DFT results

Sc4MgRh5 (P4/mmm, no. 123) by r²SCAN -> states at the Fermi level per eV per atom of its element (Sc 3d) 0.24, states at the Fermi level per eV per atom of its element (Rh 4d) 0.15
Ce6O5N (C2/m, no. 12) by r²SCAN -> states at the Fermi level per eV per atom of its element (Ce 5d) 0.34, states at the Fermi level per eV per atom of its element (Ce 4f) 0.58, states at the Fermi level per eV per atom of its element (O 2p) 0.019, states at the Fermi level per eV per atom of its element (N 2p) 0.028
ScZrRhAu (P4mm, no. 99) by r²SCAN -> states at the Fermi level per eV per atom of its element (Sc 3d) 0.61, states at the Fermi level per eV per atom of its element (Zr 4d) 1.54, states at the Fermi level per eV per atom of its element (Rh 4d) 0.47, states at the Fermi level per eV per atom of its element (Au 5d) 0.12
MgHfZr6 (P4/mmm, no. 123) by r²SCAN -> states at the Fermi level per eV per atom of its element (Hf 5d) 0.87, states at the Fermi level per eV per atom of its element (Zr 4d) 1.24
6H-BaCrO3 by r2SCAN+U -> states at the Fermi level per eV per atom of its element (Ba 5d) 0.032, states at the Fermi level per eV per atom of its element (Cr 3d) 0.47, states at the Fermi level per eV per atom of its element (O 2p) 0.14
FeIr2Al4 (R-3m) by r²SCAN -> states at the Fermi level per eV per atom of its element (Fe 3d) 0.96, states at the Fermi level per eV per atom of its element (Ir 5d) 0.26, states at the Fermi level per eV per atom of its element (Al 3p) 0.17
Sc4Hf2C3S3 (C2/c) by r²SCAN -> states at the Fermi level per eV per atom of its element (Sc 3d) 0.47, states at the Fermi level per eV per atom of its element (Hf 5d) 0.51, states at the Fermi level per eV per atom of its element (C 2p) 0.058, states at the Fermi level per eV per atom of its element (S 3p) 0.044
Rb2PaNpTe4 (P2/m, no. 10) by r2SCAN+rVV10 -> states at the Fermi level per eV per atom of its element (Pa 6d) 0.40, states at the Fermi level per eV per atom of its element (Pa 5f) 0.99, states at the Fermi level per eV per atom of its element (Np 6d) 0.32, states at the Fermi level per eV per atom of its element (Np 5f) 0.17, states at the Fermi level per eV per atom of its element (Te 5s) 0.003, states at the Fermi level per eV per atom of its element (Te 5p) 0.037
Sc2NiAu (P4/mmm, no. 123) by r²SCAN -> states at the Fermi level per eV per atom of its element (Sc 3d) 0.66, states at the Fermi level per eV per atom of its element (Ni 3d) 0.54, states at the Fermi level per eV per atom of its element (Au 5d) 0.093
RuPtAg (P4/nmm) by r²SCAN -> states at the Fermi level per eV per atom of its element (Ru 4d) 1.05, states at the Fermi level per eV per atom of its element (Pt 5d) 0.47, states at the Fermi level per eV per atom of its element (Ag 4d) 0.061
Ta2NbIr (Ama2) by r²SCAN -> states at the Fermi level per eV per atom of its element (Ta 5d) 0.32, states at the Fermi level per eV per atom of its element (Nb 4d) 0.42, states at the Fermi level per eV per atom of its element (Ir 5d) 0.23
YScMg6 (P4/mmm, no. 123) by r²SCAN -> states at the Fermi level per eV per atom of its element (Y 4d) 1.07, states at the Fermi level per eV per atom of its element (Sc 3d) 1.20
Sc2HfIr9 (P4/mmm, no. 123) by r²SCAN -> states at the Fermi level per eV per atom of its element (Sc 3d) 0.63, states at the Fermi level per eV per atom of its element (Hf 5d) 0.53, states at the Fermi level per eV per atom of its element (Ir 5d) 0.93
Y2RhIr3Si4 (P-4m2) by r²SCAN -> states at the Fermi level per eV per atom of its element (Y 4d) 0.68, states at the Fermi level per eV per atom of its element (Rh 4d) 0.28, states at the Fermi level per eV per atom of its element (Ir 5d) 0.39, states at the Fermi level per eV per atom of its element (Si 3p) 0.32
Sc5Pb3 (P63/mcm, no. 193) by r²SCAN -> states at the Fermi level per eV per atom of its element (Sc 3d) 0.81, states at the Fermi level per eV per atom of its element (Pb 6s) 0.004, states at the Fermi level per eV per atom of its element (Pb 6p) 0.056
Y2Cu7Zn3 (P2/m, no. 10) by r²SCAN -> states at the Fermi level per eV per atom of its element (Y 4d) 1.28, states at the Fermi level per eV per atom of its element (Cu 3d) 0.12, states at the Fermi level per eV per atom of its element (Zn 3d) 0.013
Sr3Pt4As4 (Pmmm, no. 47) by r²SCAN -> states at the Fermi level per eV per atom of its element (Sr 4d) 0.19, states at the Fermi level per eV per atom of its element (Pt 5d) 0.53, states at the Fermi level per eV per atom of its element (As 4s) 0.028, states at the Fermi level per eV per atom of its element (As 4p) 0.34
Sc3SiN2 (P63/mmc) by r²SCAN -> states at the Fermi level per eV per atom of its element (Sc 3d) 0.27, states at the Fermi level per eV per atom of its element (Si 3p) 0.17, states at the Fermi level per eV per atom of its element (N 2p) 0.012
Y3Pd12Al (P4/mmm, no. 123) by r²SCAN -> states at the Fermi level per eV per atom of its element (Y 4d) 0.40, states at the Fermi level per eV per atom of its element (Pd 4d) 0.45, states at the Fermi level per eV per atom of its element (Al 3p) 0.18
Li4Eu3Bi4 (Immm, no. 71) by r2SCAN+rVV10 -> states at the Fermi level per eV per atom of its element (Eu 5d) 0.15, states at the Fermi level per eV per atom of its element (Eu 4f) 0.76, states at the Fermi level per eV per atom of its element (Bi 6s) 0.011, states at the Fermi level per eV per atom of its element (Bi 6p) 0.23
Sc2RuZn (Fm-3m, no. 225) by r²SCAN -> states at the Fermi level per eV per atom of its element (Sc 3d) 0.56, states at the Fermi level per eV per atom of its element (Ru 4d) 0.23, states at the Fermi level per eV per atom of its element (Zn 3d) 0.015
BaPdCuSb2 (P4/nmm) by r²SCAN -> states at the Fermi level per eV per atom of its element (Ba 5d) 0.27, states at the Fermi level per eV per atom of its element (Pd 4d) 0.29, states at the Fermi level per eV per atom of its element (Cu 3d) 0.16, states at the Fermi level per eV per atom of its element (Sb 5s) 0.031, states at the Fermi level per eV per atom of its element (Sb 5p) 0.50
YMg5Ir (Cmcm, no. 63) by r²SCAN -> states at the Fermi level per eV per atom of its element (Y 4d) 0.63, states at the Fermi level per eV per atom of its element (Ir 5d) 0.29
Mn5Co (Cmmm) by r²SCAN -> states at the Fermi level per eV per atom of its element (Mn 3d) 0.55, states at the Fermi level per eV per atom of its element (Co 3d) 0.29
NiPdAu2O4 (C2/m, no. 12) by r2SCAN+U -> states at the Fermi level per eV per atom of its element (Ni 3d) 0.013, states at the Fermi level per eV per atom of its element (Pd 4d) 0.17, states at the Fermi level per eV per atom of its element (Au 5d) 0.041, states at the Fermi level per eV per atom of its element (O 2p) 0.044
TiCr3Al2C2 (P3m1, no. 156) by r²SCAN -> states at the Fermi level per eV per atom of its element (Ti 3d) 0.43, states at the Fermi level per eV per atom of its element (Cr 3d) 0.72, states at the Fermi level per eV per atom of its element (Al 3p) 0.080, states at the Fermi level per eV per atom of its element (C 2p) 0.063
CrPd2Pt5 (I4/mmm, no. 139) by r²SCAN -> states at the Fermi level per eV per atom of its element (Cr 3d) 1.45, states at the Fermi level per eV per atom of its element (Pd 4d) 1.20, states at the Fermi level per eV per atom of its element (Pt 5d) 1.27
NbCoRuGa (F-43m, no. 216) by r²SCAN -> states at the Fermi level per eV per atom of its element (Nb 4d) 0.44, states at the Fermi level per eV per atom of its element (Co 3d) 0.38, states at the Fermi level per eV per atom of its element (Ru 4d) 0.33, states at the Fermi level per eV per atom of its element (Ga 4s) 0.011, states at the Fermi level per eV per atom of its element (Ga 4p) 0.19
Ta2FeNi9 (P4/mmm, no. 123) by r²SCAN -> states at the Fermi level per eV per atom of its element (Ta 5d) 0.99, states at the Fermi level per eV per atom of its element (Fe 3d) 1.64, states at the Fermi level per eV per atom of its element (Ni 3d) 0.38
Y4CTe (C2/c) by r²SCAN -> states at the Fermi level per eV per atom of its element (Y 4d) 0.84, states at the Fermi level per eV per atom of its element (C 2p) 0.13, states at the Fermi level per eV per atom of its element (Te 5s) 0.005, states at the Fermi level per eV per atom of its element (Te 5p) 0.064
Sr2Pt3CuGa4 (P-4m2, no. 115) by r²SCAN -> states at the Fermi level per eV per atom of its element (Sr 4d) 0.42, states at the Fermi level per eV per atom of its element (Pt 5d) 0.28, states at the Fermi level per eV per atom of its element (Cu 3d) 0.11, states at the Fermi level per eV per atom of its element (Ga 4s) 0.069, states at the Fermi level per eV per atom of its element (Ga 4p) 0.50
NiCuAl (Cmcm, no. 63) by r²SCAN -> states at the Fermi level per eV per atom of its element (Ni 3d) 0.28, states at the Fermi level per eV per atom of its element (Cu 3d) 0.077, states at the Fermi level per eV per atom of its element (Al 3p) 0.23